Computed values

Calculations on Ni1 Sn4 Y1 (Cmmm) with r2SCAN yield a field gradient Vzz (Y) of -0.83 ×10²¹ V/m², a field gradient's asymmetry (Y) of 0.52, a field gradient Vzz (Ni) of 0.49 ×10²¹ V/m², a field gradient's asymmetry (Ni) of 0.15, a quadrupole coupling size (Ni) of 1.91 MHz and a highest NQR line (Ni) of 0.961 MHz. With r2SCAN with HSE06 band edges, we obtain for a Ta-for-Mo substitution in molybdic anhydride (Pna2₁) a zero phonon line (electron capture at charge 0) of 2.18 eV, a relaxation energy (electron capture at charge 0) of 0.89 eV, a mean phonon energy (electron capture at charge 0) of 68 meV, a lower bound on the Huang Rhys factor (electron capture at charge 0) of 13.2, a classical barrier to nonradiative capture (electron capture at charge 0) of 0.46 eV and an emission peak if radiative (electron capture at charge 0) of 1.28 eV. Calculations on As2 Hg1 Na2 Rb2 (R-3m) with r2SCAN+rVV10 shifted to the HSE06 gap yield a refractive index at long wavelengths of 2.41, an electronic permittivity of 5.83, a refractive index at 589 nm of 2.94, a birefringence at long wavelengths of 0.663, a birefringence at 589 nm of 1.054 and an onset of direct absorption at 1 per μm of 1.82 eV. Calculations on L21 Cu₂MnAl with r2SCAN yield a width of the hyperbolic range of photon energy of 0.00 eV, a chroma C* of 30, a lightness L* of 75, a redness a* of 16, a yellowness b* of 25 and a least plasma energy over polarisations of 7.26 eV. With r2SCAN, we obtain for Ca1 O6 Y2 Zr1 (R3) (temperature: 600 K) a lattice thermal conductivity (a) of 4.7 W/(m K), a lattice thermal conductivity (b) of 4.7 W/(m K) and a lattice thermal conductivity (c) of 4.2 W/(m K). With r2SCAN, we obtain for Au2 La8 Ni1 (C2/m) an interband ε2 (3 eV) of 10 and an interband ε2 (5 eV) of 5.2. With r2SCAN + spin-orbit coupling, we obtain for electrons as charge carriers in Ge1 In1 Te3 (P-31m) (remark: The undoped crystal's own electrons and holes change the coefficient by 10 μV/K or more up to 10¹⁸ per cm³ at 600 K and up to 10¹⁹ at 900 K, and the second set's often at heavier doping and lower temperature too. Those values hang on the gap, and on giving electrons and holes the same relaxation time. r2SCAN usually makes a gap too narrow. HSE06 gives these bands a gap of 0.78 eV) a highest power factor over relaxation time (300 K) of 10 ×10¹⁰ W/(m K² s), a highest power factor over relaxation time (600 K) of 29 ×10¹⁰ W/(m K² s) and a highest power factor over relaxation time (900 K) of 47 ×10¹⁰ W/(m K² s). Calculations on Pt1 Sb2 Sr1 (P2₁/m) with r2SCAN+rVV10 yield a mean Bader charge (Sr) of 1.44 e, a mean Bader charge (Pt) of -1.13 e and a mean Bader charge (Sb) of -0.15 e. Calculations on Al1 B4 V1 (P6/mmm) with r2SCAN yield a volume of 8 Å³ per atom. With MS-B86bl, we obtain for Ag2 Se3 Ti1 (Imm2) a calculated smallest direct gap of 1.216 eV. With r2SCAN, we obtain for Cu1 Ga1 Mg1 Y1 (F-43m) a lowest optical phonon at the zone centre (negative if imaginary) of 99.16 cm⁻¹, an electron-phonon coupling constant λ of 0.396 and an electrons' mean free path at 300 K of 8.642 nm. With r2SCAN+rVV10, we obtain for C₁₆H₁₃Cl₂P (P-1) a nearest neighbours (C–H) of 1.08 Å, a nearest neighbours (C–C) of 1.21 Å, a nearest neighbours (C–P) of 1.82 Å and a nearest neighbours (P–Cl) of 2.09 Å.